DFT (PBEsol) gives HfZr2S4Se2 (P-3m1, trigonal) a conduction-band effective mass of 0.53 m0.
r2SCAN+rVV10 with HSE06 band edges predicts that PbSe (100) on top of BaAl2O4 (0001), lattice match 2 has a valence band offset Ev(PbSe) − Ev(BaAl2O4) of 3.09 eV and a conduction band offset Ec(PbSe) − Ec(BaAl2O4) of -2.23 eV.
r2SCAN+rVV10 predicts that Rb2MgTlSb2 (Ibam, orthorhombic) has a real permittivity ε′ at 633 nm of 12 and an optical dielectric constant (imaginary part, 633 nm) of 4.4.
r2SCAN + SOC predicts that Na2PdCl4 (P4/ncc) has a r²SCAN bandgap including SOC of 1.43 eV.